Calculated properties

compound	symmetry	system	functional	frequency at 50% cumulative lattice thermal conductivity [cm-1]	frequency at 90% cumulative lattice thermal conductivity [cm-1]
Rb3K5H8	R-3m	at 300 K	DFT-r2SCAN	40	101
SrTiSi3O9	P-6c2	at 300 K	DFT-r2SCAN	77	356